Computed values

Within GGA-PBEsol, SnMgSSe [Pmm2] is found to have a volume of the conventional unit cell of 91.29 Å³, a number of atoms in the cell of 4 and a volume per atom of 22.82 Å³.

Within GGA-PBEsol, CdAl5 [P-1] is found to have a unit-cell volume (Z = 1) of 103.2 Å³.